Simulation summary

Q: What does r2SCAN give for tetragonal BaPt2Ga2 (P4/nmm)?
A: The principal component of the electric field gradient at the barium site is -0.84 ×10²¹ V/m², the η_Q(Ba) is 0.00, the absolute value of the nuclear quadrupole coupling constant of barium is 4.81 MHz and the highest-frequency Ba NQR line is 2.40 MHz.

Q: What does r2SCAN give for cubic Hf3ZrN (Pm-3m)?
A: The principal component of the electric field gradient at the hafnium site is -28.9 ×10²¹ V/m², the η_Q(Hf) is 0.00, the absolute value of the nuclear quadrupole coupling constant of hafnium is 2356 MHz, the highest-frequency Hf NQR line is 505 MHz, the principal component of the electric field gradient at the zirconium site is 0.00 ×10²¹ V/m² and the principal component of the electric field gradient at the nitrogen site is 0.00 ×10²¹ V/m².

Task: estimate the r2SCAN result for monoclinic Cr2Ni3Rh4 (C2/m).
Answer: principal component of the electric field gradient at the chromium site -1.70 ×10²¹ V/m², η_Q(Cr) 0.75, absolute value of the nuclear quadrupole coupling constant of chromium 6.15 MHz and highest-frequency Cr NQR line 3.35 MHz

Q: What does r2SCAN give for monoclinic CaY2Pd4Ga2 (C2/m)?
A: The principal component of the electric field gradient at the calcium site is -2.84 ×10²¹ V/m², the η_Q(Ca) is 0.48, the absolute value of the nuclear quadrupole coupling constant of calcium is 2.80 MHz, the highest-frequency Ca NQR line is 0.587 MHz, the principal component of the electric field gradient at the yttrium site is -4.96 ×10²¹ V/m² and the η_Q(Y) is 0.75.

Task: estimate the r²SCAN+rVV10 result for RbNdTe2 (R-3m).
Answer: principal component of the electric field gradient at the rubidium site -2.83 ×10²¹ V/m², η_Q(Rb) 0.00, absolute value of the nuclear quadrupole coupling constant of rubidium 9.14 MHz, highest-frequency Rb NQR line 4.57 MHz, principal component of the electric field gradient at the tellurium site -0.084 ×10²¹ V/m² and η_Q(Te) 0.00

Task: estimate the r²SCAN+rVV10 result for rhombohedral Na2Ca3Br6Cl2 (R-3m).
Answer: principal component of the electric field gradient at the sodium site -0.29 ×10²¹ V/m², η_Q(Na) 0.00, absolute value of the nuclear quadrupole coupling constant of sodium 0.739 MHz, highest-frequency Na NQR line 0.369 MHz, principal component of the electric field gradient at the calcium site -0.60 ×10²¹ V/m² and η_Q(Ca) 0.12

Task: estimate the r2SCAN result for tetragonal MoCr2Ni9 (P4/mmm).
Answer: principal component of the electric field gradient at the molybdenum site 1.14 ×10²¹ V/m², η_Q(Mo) 0.00, absolute value of the nuclear quadrupole coupling constant of molybdenum 0.608 MHz, highest-frequency Mo NQR line 0.183 MHz, principal component of the electric field gradient at the chromium site -0.50 ×10²¹ V/m² and η_Q(Cr) 0.00

Task: estimate the r2SCAN result for hexagonal Ca3Mg3Zn2 (P-62m).
Answer: principal component of the electric field gradient at the calcium site 1.75 ×10²¹ V/m², η_Q(Ca) 0.16, absolute value of the nuclear quadrupole coupling constant of calcium 1.72 MHz, highest-frequency Ca NQR line 0.369 MHz, principal component of the electric field gradient at the magnesium site 1.46 ×10²¹ V/m² and η_Q(Mg) 0.41

Task: estimate the r2SCAN result for tetragonal Mg2NiAuN (P4/mmm).
Answer: principal component of the electric field gradient at the magnesium site -2.33 ×10²¹ V/m², η_Q(Mg) 0.04, absolute value of the nuclear quadrupole coupling constant of magnesium 11.2 MHz, highest-frequency Mg NQR line 3.36 MHz, principal component of the electric field gradient at the nickel site -1.21 ×10²¹ V/m² and η_Q(Ni) 0.03

Q: What does r2SCAN give for SnGe(PO4)2 (C2/m)?
A: The principal component of the electric field gradient at the phosphorus site is -2.99 ×10²¹ V/m² and the η_Q(P) is 0.02.

Q: What does r2SCAN give for monoclinic Ca4GaBi (C2/c)?
A: The principal component of the electric field gradient at the gallium site is 10.1 ×10²¹ V/m², the η_Q(Ga) is 0.29, the absolute value of the nuclear quadrupole coupling constant of gallium is 41.9 MHz, the highest-frequency Ga NQR line is 21.3 MHz, the principal component of the electric field gradient at the bismuth site is 17.5 ×10²¹ V/m² and the η_Q(Bi) is 0.50.

Task: estimate the r2SCAN result for w-InN.
Answer: principal component of the electric field gradient at the indium site 1.20 ×10²¹ V/m², η_Q(In) 0.00, absolute value of the nuclear quadrupole coupling constant of indium 22.5 MHz, highest-frequency In NQR line 3.74 MHz, principal component of the electric field gradient at the nitrogen site -0.079 ×10²¹ V/m² and η_Q(N) 0.00

Q: What does r2SCAN give for tetragonal Pd12SnSb3 (P4/mmm)?
A: The principal component of the electric field gradient at the tin site is -0.86 ×10²¹ V/m² and the η_Q(Sn) is 0.00.

Task: estimate the r2SCAN result for rhombohedral Ag5Zn (R32).
Answer: principal component of the electric field gradient at the zinc site 0.42 ×10²¹ V/m², η_Q(Zn) 0.00, absolute value of the nuclear quadrupole coupling constant of zinc 1.24 MHz and highest-frequency Zn NQR line 0.373 MHz

Q: What does r2SCAN give for rhombohedral YAlO3 (R-3c)?
A: The principal component of the electric field gradient at the yttrium site is 9.04 ×10²¹ V/m², the η_Q(Y) is 0.00, the principal component of the electric field gradient at the aluminum site is 0.34 ×10²¹ V/m², the η_Q(Al) is 0.00, the absolute value of the nuclear quadrupole coupling constant of aluminum is 1.21 MHz and the highest-frequency Al NQR line is 0.364 MHz.

Task: estimate the r2SCAN result for orthorhombic Ni5Si (Amm2).
Answer: principal component of the electric field gradient at the silicon site 2.22 ×10²¹ V/m² and η_Q(Si) 0.56

Task: estimate the r2SCAN result for Na2ZnPtO4 (P2/m).
Answer: principal component of the electric field gradient at the zinc site 6.14 ×10²¹ V/m², η_Q(Zn) 0.15, absolute value of the nuclear quadrupole coupling constant of zinc 18.1 MHz and highest-frequency Zn NQR line 5.41 MHz

Q: What does r²SCAN+U give for Rb3Li2VF8 (P-3m1)?
A: The principal component of the electric field gradient at the lithium site is -0.26 ×10²¹ V/m², the η_Q(Li) is 0.00, the absolute value of the nuclear quadrupole coupling constant of lithium is 0.248 MHz, the highest-frequency Li NQR line is 0.124 MHz, the principal component of the electric field gradient at the vanadium site is 8.50 ×10²¹ V/m² and the η_Q(V) is 0.00.

Q: What does r2SCAN give for orthorhombic Ba2AgGeSi2 (Fmmm)?
A: The principal component of the electric field gradient at the silicon site is 2.04 ×10²¹ V/m² and the η_Q(Si) is 0.11.

Task: estimate the r²SCAN+rVV10 result for LaIrSb (I41md).
Answer: principal component of the electric field gradient at the lanthanum site -7.55 ×10²¹ V/m², η_Q(La) 0.74, absolute value of the nuclear quadrupole coupling constant of lanthanum 37.6 MHz, highest-frequency La NQR line 7.59 MHz, principal component of the electric field gradient at the antimony site -2.24 ×10²¹ V/m² and η_Q(Sb) 0.92

Q: What does r2SCAN give for tetragonal CaLaSn (P4/nmm)?
A: The principal component of the electric field gradient at the calcium site is -2.49 ×10²¹ V/m², the η_Q(Ca) is 0.00, the absolute value of the nuclear quadrupole coupling constant of calcium is 2.46 MHz, the highest-frequency Ca NQR line is 0.527 MHz, the principal component of the electric field gradient at the lanthanum site is 2.02 ×10²¹ V/m² and the η_Q(La) is 0.00.

Task: estimate the r2SCAN result for monoclinic SrCaAl (C2/m).
Answer: principal component of the electric field gradient at the strontium site 3.41 ×10²¹ V/m², η_Q(Sr) 0.87, absolute value of the nuclear quadrupole coupling constant of strontium 25.1 MHz, highest-frequency Sr NQR line 3.91 MHz, principal component of the electric field gradient at the calcium site 2.64 ×10²¹ V/m² and η_Q(Ca) 0.62

Task: estimate the r²SCAN+U result for monoclinic CsMo3O9 (C2/m).
Answer: principal component of the electric field gradient at the cesium site 4.84 ×10²¹ V/m², η_Q(Cs) 0.35, absolute value of the nuclear quadrupole coupling constant of cesium 0.401 MHz and highest-frequency Cs NQR line 0.085 MHz

Task: estimate the r2SCAN result for KLi2SnF8 (P-1).
Answer: principal component of the electric field gradient at the potassium site 1.81 ×10²¹ V/m², η_Q(K) 0.68, absolute value of the nuclear quadrupole coupling constant of potassium 2.64 MHz, highest-frequency K NQR line 1.42 MHz, principal component of the electric field gradient at the lithium site 0.156 ×10²¹ V/m² and η_Q(Li) 0.24